r²SCAN gives BaInAlF6 (space group P3m1) a root-mean-square displacement of fluorine along the c axis at 298 K of 0.145 angstrom and an rms displacement of F perpendicular to c at 298 K of 0.129 angstrom.
r²SCAN predicts that Ti4GaC2 (space group Cmcm) has an RMS atomic displacement (Ti, a axis, 298 K) of 0.059 angstrom, a Ti rms displacement from equilibrium along b, ⟨u_b²⟩^(1/2), at 298 K of 0.059 angstrom, a root-mean-square displacement of titanium along the c axis at 298 K of 0.060 angstrom, an RMS atomic displacement (Ga, a axis, 298 K) of 0.069 angstrom, a Ga rms displacement from equilibrium along b, ⟨u_b²⟩^(1/2), at 298 K of 0.066 angstrom and a root-mean-square displacement of gallium along the c axis at 298 K of 0.069 angstrom.
r2SCAN+U predicts that ZnScMo3O8 (space group Cc) has an RMS atomic displacement (Zn, a axis, 298 K) of 0.078 angstrom, a Zn rms displacement from equilibrium along b, ⟨u_b²⟩^(1/2), at 298 K of 0.077 angstrom, a root-mean-square displacement of zinc along the c axis at 298 K of 0.079 angstrom, an RMS atomic displacement (Sc, a axis, 298 K) of 0.075 angstrom, a Sc rms displacement from equilibrium along b, ⟨u_b²⟩^(1/2), at 298 K of 0.075 angstrom and a root-mean-square displacement of scandium along the c axis at 298 K of 0.067 angstrom.
r²SCAN predicts that Pr4NS3Cl3 (space group P63mc) has a root-mean-square displacement of chlorine along the c axis at 298 K of 0.134 angstrom and an rms displacement of Cl perpendicular to c at 298 K of 0.129 angstrom.
r²SCAN gives Ga2Al2As2O9 (space group Pbam) an RMS atomic displacement (Ga, a axis, 298 K) of 0.065 angstrom, a Ga rms displacement from equilibrium along b, ⟨u_b²⟩^(1/2), at 298 K of 0.067 angstrom, a root-mean-square displacement of gallium along the c axis at 298 K of 0.065 angstrom, an RMS atomic displacement (Al, a axis, 298 K) of 0.067 angstrom, an Al rms displacement from equilibrium along b, ⟨u_b²⟩^(1/2), at 298 K of 0.066 angstrom and a root-mean-square displacement of aluminum along the c axis at 298 K of 0.055 angstrom.
r²SCAN gives BaIrIn4 (space group Pmma) an RMS atomic displacement (In, a axis, 298 K) of 0.100 angstrom, an In rms displacement from equilibrium along b, ⟨u_b²⟩^(1/2), at 298 K of 0.101 angstrom and a root-mean-square displacement of indium along the c axis at 298 K of 0.109 angstrom.
r2SCAN+U predicts that Ba5Sm8Mn4O21 (space group I4/m) has a root-mean-square displacement of oxygen along the c axis at 298 K of 0.095 angstrom and an rms displacement of O perpendicular to c at 298 K of 0.093 angstrom.
r²SCAN gives K3(CO3)F (space group R-3c) a root-mean-square displacement of fluorine along the c axis at 298 K of 0.135 angstrom and an rms displacement of F perpendicular to c at 298 K of 0.118 angstrom.
r²SCAN predicts that LaYCu2O2S2 (space group P4mm) has a root-mean-square displacement of lanthanum along the c axis at 298 K of 0.081 angstrom, an rms displacement of La perpendicular to c at 298 K of 0.070 angstrom, a root-mean-square displacement of yttrium along the c axis at 298 K of 0.078 angstrom, an rms displacement of Y perpendicular to c at 298 K of 0.077 angstrom, a root-mean-square displacement of copper along the c axis at 298 K of 0.144 angstrom and an rms displacement of Cu perpendicular to c at 298 K of 0.145 angstrom.
r2SCAN+rVV10 predicts that TlGaSe2 (thallium gallium diselenide) (space group I4/mcm) has a root-mean-square displacement of thallium along the c axis at 298 K of 0.166 angstrom, an rms displacement of Tl perpendicular to c at 298 K of 0.233 angstrom, a root-mean-square displacement of gallium along the c axis at 298 K of 0.095 angstrom, an rms displacement of Ga perpendicular to c at 298 K of 0.132 angstrom, a root-mean-square displacement of selenium along the c axis at 298 K of 0.110 angstrom and an rms displacement of Se perpendicular to c at 298 K of 0.122 angstrom.
r2SCAN+U gives Bi2FeSnO6 (space group P21/c) an RMS atomic displacement (Bi, a axis, 298 K) of 0.077 angstrom, a Bi rms displacement from equilibrium along b, ⟨u_b²⟩^(1/2), at 298 K of 0.079 angstrom, a root-mean-square displacement of bismuth along the c axis at 298 K of 0.092 angstrom, an RMS atomic displacement (Fe, a axis, 298 K) of 0.084 angstrom, a Fe rms displacement from equilibrium along b, ⟨u_b²⟩^(1/2), at 298 K of 0.084 angstrom and a root-mean-square displacement of iron along the c axis at 298 K of 0.084 angstrom.
r2SCAN+U gives Ti2V4O9 (space group P-3c1) a root-mean-square displacement of titanium along the c axis at 298 K of 0.057 angstrom, an rms displacement of Ti perpendicular to c at 298 K of 0.062 angstrom, a root-mean-square displacement of vanadium along the c axis at 298 K of 0.058 angstrom, an rms displacement of V perpendicular to c at 298 K of 0.058 angstrom, a root-mean-square displacement of oxygen along the c axis at 298 K of 0.071 angstrom and an rms displacement of O perpendicular to c at 298 K of 0.068 angstrom.
r2SCAN+rVV10 gives CuAlTe2 (copper aluminum ditelluride) (space group I-42d) a root-mean-square displacement of copper along the c axis at 298 K of 0.125 angstrom, an rms displacement of Cu perpendicular to c at 298 K of 0.127 angstrom, a root-mean-square displacement of aluminum along the c axis at 298 K of 0.104 angstrom, an rms displacement of Al perpendicular to c at 298 K of 0.106 angstrom, a root-mean-square displacement of tellurium along the c axis at 298 K of 0.101 angstrom and an rms displacement of Te perpendicular to c at 298 K of 0.100 angstrom.
r2SCAN+rVV10 gives alpha-hafnium nitride bromide an RMS atomic displacement (Hf, a axis, 298 K) of 0.062 angstrom, a Hf rms displacement from equilibrium along b, ⟨u_b²⟩^(1/2), at 298 K of 0.061 angstrom, a root-mean-square displacement of hafnium along the c axis at 298 K of 0.109 angstrom, an RMS atomic displacement (N, a axis, 298 K) of 0.067 angstrom, a N rms displacement from equilibrium along b, ⟨u_b²⟩^(1/2), at 298 K of 0.062 angstrom and a root-mean-square displacement of nitrogen along the c axis at 298 K of 0.120 angstrom.
r²SCAN predicts that K3Tl3SnO8 (space group R-3m) has a root-mean-square displacement of potassium along the c axis at 298 K of 0.100 angstrom, an rms displacement of K perpendicular to c at 298 K of 0.133 angstrom, a root-mean-square displacement of thallium along the c axis at 298 K of 0.103 angstrom, an rms displacement of Tl perpendicular to c at 298 K of 0.071 angstrom, a root-mean-square displacement of tin along the c axis at 298 K of 0.081 angstrom and an rms displacement of Sn perpendicular to c at 298 K of 0.067 angstrom.
r²SCAN predicts that Sb3O4F (space group P21/c) has an RMS atomic displacement (Sb, a axis, 298 K) of 0.115 angstrom, a Sb rms displacement from equilibrium along b, ⟨u_b²⟩^(1/2), at 298 K of 0.128 angstrom, a root-mean-square displacement of antimony along the c axis at 298 K of 0.131 angstrom, an RMS atomic displacement (O, a axis, 298 K) of 0.131 angstrom, an O rms displacement from equilibrium along b, ⟨u_b²⟩^(1/2), at 298 K of 0.143 angstrom and a root-mean-square displacement of oxygen along the c axis at 298 K of 0.141 angstrom.
r²SCAN predicts that KSnPS4 (space group P21/c) has an RMS atomic displacement (P, a axis, 298 K) of 0.139 angstrom, a P rms displacement from equilibrium along b, ⟨u_b²⟩^(1/2), at 298 K of 0.127 angstrom, a root-mean-square displacement of phosphorus along the c axis at 298 K of 0.150 angstrom, an RMS atomic displacement (S, a axis, 298 K) of 0.169 angstrom, a S rms displacement from equilibrium along b, ⟨u_b²⟩^(1/2), at 298 K of 0.159 angstrom and a root-mean-square displacement of sulfur along the c axis at 298 K of 0.172 angstrom.
r²SCAN gives SrAg2SnF8 (space group P2/m) an RMS atomic displacement (Ag, a axis, 298 K) of 0.175 angstrom, an Ag rms displacement from equilibrium along b, ⟨u_b²⟩^(1/2), at 298 K of 0.119 angstrom, a root-mean-square displacement of silver along the c axis at 298 K of 0.125 angstrom, an RMS atomic displacement (Sr, a axis, 298 K) of 0.116 angstrom, a Sr rms displacement from equilibrium along b, ⟨u_b²⟩^(1/2), at 298 K of 0.095 angstrom and a root-mean-square displacement of strontium along the c axis at 298 K of 0.129 angstrom.
r²SCAN predicts that CaMg2Rh (space group Pnma) has an RMS atomic displacement (Ca, a axis, 298 K) of 0.103 angstrom, a Ca rms displacement from equilibrium along b, ⟨u_b²⟩^(1/2), at 298 K of 0.120 angstrom, a root-mean-square displacement of calcium along the c axis at 298 K of 0.104 angstrom, an RMS atomic displacement (Mg, a axis, 298 K) of 0.107 angstrom, a Mg rms displacement from equilibrium along b, ⟨u_b²⟩^(1/2), at 298 K of 0.100 angstrom and a root-mean-square displacement of magnesium along the c axis at 298 K of 0.111 angstrom.
r2SCAN+U predicts that Mg2FeTeO6 (space group P1) has an RMS atomic displacement (Mg, a axis, 298 K) of 0.071 angstrom, a Mg rms displacement from equilibrium along b, ⟨u_b²⟩^(1/2), at 298 K of 0.072 angstrom, a root-mean-square displacement of magnesium along the c axis at 298 K of 0.078 angstrom, an RMS atomic displacement (Fe, a axis, 298 K) of 0.070 angstrom, a Fe rms displacement from equilibrium along b, ⟨u_b²⟩^(1/2), at 298 K of 0.070 angstrom and a root-mean-square displacement of iron along the c axis at 298 K of 0.079 angstrom.
r²SCAN predicts that FeCoAl12 (space group Amm2) has an RMS atomic displacement (Al, a axis, 298 K) of 0.109 angstrom, an Al rms displacement from equilibrium along b, ⟨u_b²⟩^(1/2), at 298 K of 0.080 angstrom and a root-mean-square displacement of aluminum along the c axis at 298 K of 0.104 angstrom.
r2SCAN+U predicts that SnVO4 (space group Cmmm) has an RMS atomic displacement (Sn, a axis, 298 K) of 0.062 angstrom, a Sn rms displacement from equilibrium along b, ⟨u_b²⟩^(1/2), at 298 K of 0.053 angstrom, a root-mean-square displacement of tin along the c axis at 298 K of 0.047 angstrom, an RMS atomic displacement (V, a axis, 298 K) of 0.058 angstrom, a V rms displacement from equilibrium along b, ⟨u_b²⟩^(1/2), at 298 K of 0.060 angstrom and a root-mean-square displacement of vanadium along the c axis at 298 K of 0.066 angstrom.
r²SCAN predicts that CsCr5Se8 (space group C2/m) has an RMS atomic displacement (Cs, a axis, 298 K) of 0.174 angstrom, a Cs rms displacement from equilibrium along b, ⟨u_b²⟩^(1/2), at 298 K of 0.113 angstrom, a root-mean-square displacement of cesium along the c axis at 298 K of 0.147 angstrom, an RMS atomic displacement (Cr, a axis, 298 K) of 0.084 angstrom, a Cr rms displacement from equilibrium along b, ⟨u_b²⟩^(1/2), at 298 K of 0.079 angstrom and a root-mean-square displacement of chromium along the c axis at 298 K of 0.085 angstrom.
r²SCAN gives LaPaN2Te (space group I4mm) a root-mean-square displacement of lanthanum along the c axis at 298 K of 0.074 angstrom, an rms displacement of La perpendicular to c at 298 K of 0.070 angstrom, a root-mean-square displacement of protactinium along the c axis at 298 K of 0.074 angstrom, an rms displacement of Pa perpendicular to c at 298 K of 0.063 angstrom, a root-mean-square displacement of nitrogen along the c axis at 298 K of 0.092 angstrom and an rms displacement of N perpendicular to c at 298 K of 0.073 angstrom.